Simulation summary

RbCdAs [Pnma] by r2SCAN+rVV10 → total magnetic moment per formula unit 0.00 μB
CuIn2GeO6 [P-6m2] by rSCAN (remark: another spin order may be lower) → magnetic moment per formula unit 1.20 μB
GaAs by hybrid DFT (HSE06) → total magnetic moment per formula unit 0.00 μB
RbAlCl4 [Pnma] by DFT (r2SCAN) → magnetic moment per formula unit 0.00 μB
antiperovskite Mn₄N [#221] by r2SCAN+rVV10 → net moment 13.91 μB/formula unit
tetragonal Y₂Mn₃RuSi₄ [#115] by DFT (LDA) → magnetic moment 5.62 μB per formula unit
monoclinic Cs₂NaSc₃Hf₂S₁₀ [#8] by r2SCAN+rVV10 → magnetic moment 0.00 μB per formula unit
trigonal FePbTeO₆ [#149] by MS-B86bl (remark: another spin order may be lower) → magnetic moment 2.00 μB/formula unit